Calculated properties

Compound; Space group; Method; Result
CsCl-type TlI; Pm-3m; PET-OMat-S (machine-learned potential); unit cell volume (Z = 1) 78.76 Å³
NaAgAlF6; C2, no. 5; DFT-r2SCAN; "unit cell volume 236.0 Å³; number of formula units Z 2"
ZrWN2; P-3m1, no. 164; DFT-PBEsol; unit cell volume (4 atoms) 43.42 Å³
rock-salt LaAs; Fm-3m; SevenNet-0 (machine-learned potential); "unit cell volume 236.0 Å³; number of atoms in the cell 8"
Nb4Mn4Ni4GaSi3; P-43m, no. 215; DFT-PBEsol; "unit cell volume 200.8 Å³; number of formula units Z 1; volume per atom 12.55 Å³"
AlB2N3; P3m1, no. 156; rev-vdW-DF2; "unit cell volume 105.1 Å³; number of formula units Z 2"
Cu3AsS4; Pmn21; r2SCAN+rVV10; "unit cell volume 285.8 Å³; number of formula units Z 2; volume per atom 17.86 Å³"
ordered Cs0.5Rb0.5GaS2; C2, no. 5; DFT-r2SCAN; unit cell volume (16 atoms) 485.9 Å³
α-germanium telluride; R3m, no. 160; DFT-PBE; unit cell volume (hexagonal axes, 6 atoms) 172.5 Å³
HgInAsSe; R3m; PET-OMAD-S (machine-learned potential); "unit cell volume (hexagonal axes, 12 atoms) 342.3 Å³; volume per atom 28.53 Å³"
LiHfPdIn; F-43m, no. 216; SevenNet-l3i5 (machine-learned potential); "unit cell volume (16 atoms) 277.1 Å³; volume per atom 17.32 Å³"
strontium diazenide (SrN2); I4/mmm, no. 139; DFT-PBEsol; "unit cell volume (6 atoms) 88.30 Å³; volume per atom 14.72 Å³"
ytterbium dialuminide (YbAl2); Fd-3m, no. 227; r2SCAN-L; "unit cell volume (Z = 8) 473.0 Å³; volume per atom 19.71 Å³"
VRh3Ga2; P4/mmm, no. 123; DFT-PBEsol; "unit cell volume (Z = 1) 80.07 Å³; volume per atom 13.34 Å³"
Ba2Se3; I4_1md, no. 109; DFT-r2SCAN; unit cell volume (20 atoms) 650.8 Å³
NaUS3; P2_1/m, no. 11; r2SCAN+rVV10; unit cell volume (10 atoms) 260.7 Å³
Cs2Sc(HPO3)2Cl; P-3m1, no. 164; DFT-r2SCAN; "unit cell volume 259.0 Å³; number of atoms in the cell 14; volume per atom 18.50 Å³"
Al2SiTe; I-42d, no. 122; PET-OMAD-S (machine-learned potential); "unit cell volume 417.7 Å³; number of atoms in the cell 16"
ordered CdSe0.5Te0.5; Pmc2_1, no. 26; DFT-PBEsol; "unit cell volume 249.1 Å³; number of atoms in the cell 8; volume per atom 31.14 Å³"
C10H6As4S4; Fmmm, no. 69; HSE06+D3(BJ); "unit cell volume 1522 Å³; number of formula units Z 4"
ScPdZn; Cmcm, no. 63; DFT-r2SCAN; "unit cell volume 204.6 Å³; number of formula units Z 4; volume per atom 17.05 Å³"
BaNi2Cu3; Cmcm; DFT-r2SCAN; unit cell volume (24 atoms) 395.3 Å³
Au2In; P6_3/mmc, no. 194; DFT-PBE; "unit cell volume 118.3 Å³; number of atoms in the cell 6; volume per atom 19.72 Å³"
As4Se3SBr4; Cm, no. 8; rVV10; "unit cell volume 646.2 Å³; number of atoms in the cell 24"
Sc3CuGa2; P-3m1, no. 164; DFT-r2SCAN; "unit cell volume 217.8 Å³; number of atoms in the cell 12"
bcc vanadium; -; DFT-r2SCAN; unit cell volume (2 atoms) 26.51 Å³
K4MgTe3O12; P1, no. 1; DFT-r2SCAN; unit cell volume (20 atoms) 305.0 Å³
Ti2Nb2IrCu; P4/mmm; DFT-HSE06; unit cell volume (Z = 1) 94.51 Å³
ordered AlP0.5As0.5; P4/mmm, no. 123; vdW-DF3-opt2; unit cell volume (4 atoms) 69.42 Å³
HfSiO4; I41/amd; MACE-MPA-0 (machine-learned potential); "unit cell volume 264.1 Å³; number of atoms in the cell 24"
MgMoO4; F-43m; DFT-HSE06; unit cell volume (Z = 4) 617.5 Å³
rock-salt AgCl; Fm-3m; DFT-HSE06; unit cell volume (8 atoms) 176.9 Å³